DFT results

| compound | space group | case | method | remark | result | measured |
|---|---|---|---|---|---|---|
| Ag2BO2F | #63 | - | r2SCAN | - | E_hull 89 meV/atom; E_coh per atom 4.51 eV atom⁻¹; density 5.11 g/cm^3 | - |
| Zn2HgSeTe2 | #8 | - | HSE12s | - | volume per atom 28.9 Å3/atom | - |
| chalcopyrite zinc tin phosphide | #122 | - | AFQMC on the volume (with the RPA's size correction) | - | AFQMC bulk modulus 76.6 GPa; AFQMC equilibrium volume 22.45 Å3/atom; relative change in cell volume on going from DFT to auxiliary-field QMC -0.7 % | bulk modulus 69.4 GPa (chalcopyrite, 298 K) |
| chromium monoxide (CrO) | #66 | calculated at 600 K | r²SCAN+U | - | lattice thermal conductivity along the a axis within a single 100 nm grain 14 W/m-K; grain-interior phonon thermal conductivity parallel to b at 100 nm grain size 14 W/m-K; single-grain lattice thermal conductivity κ_l (c axis, 100 nm grain) 12 W/m-K | - |
| Sc7Cl12 | #146 | - | r2SCAN | - | K_0 33 GPa | - |
| Ba2Zn7Al | #115 | - | r2SCAN | - | DOS near E_F (about ±0.2 eV) 0.633 states/eV per atom | - |
| Au4Cu5Zn | #12 | (010) surface, 3.9 Å thin film | HSE06 | doubtful: it includes the strain energy of another functional's geometry | specific surface energy 1.18 J/m^2 | - |
| Hf3TiO8 | #121 | (112) surface, terminated by O over O and 2 O, from the bulk band edges | HSE06 | - | surface ionization potential (IP) 8.25 eV | - |